crystal & symmetry & functional & magnetic-ion PDOS normalized to the total DOS at the poorer DMFT gap edge (0 when the gap is absent or determined by a wide band) [%] & electronic heat capacity coefficient by DMFT [mJ/(mol K²)] \\
\hline
NiPtSi2 & No. 11 & PBEsol+DMFT at 600 K with a fixed double counting & 0.00 & 3.76 \\
V3CoNi2Si3 & P21/c & PBEsol+DMFT at 600 K with a fixed double counting & 0.00 & 26.1 \\